DFT results

MgNiCo3O8 (space group R-3m), at 600 K by r2SCAN+U -> phonon frequency below which 50% of the heat is carried 96 cm-1, phonon frequency below which 90% of the heat is carried 264 cm-1
glaserite-type Na3Fe(PO4)2, at 300 K by r2SCAN+U -> phonon frequency below which 50% of the heat is carried 69 cm-1, phonon frequency below which 90% of the heat is carried 279 cm-1
YMnTeO6 (space group C2/c), at 600 K by r2SCAN+U -> phonon frequency below which 50% of the heat is carried 75 cm-1, phonon frequency below which 90% of the heat is carried 204 cm-1